Boltzmann equation in r²SCAN+U run on FeAlF5 [Cmcm], temperature: 300 finished: mean phonon Γ/ω (r2SCAN+U, 300 K) = 4.7 %, off-diagonal share of the phonon thermal conductivity at 300 K in an r2SCAN+U BTE calculation = 17.80 %
Boltzmann equation in r²SCAN+U run on Ni(BF4)F [C2/c] finished: mean phonon Γ/ω (r2SCAN+U, 300 K) = 20.1 %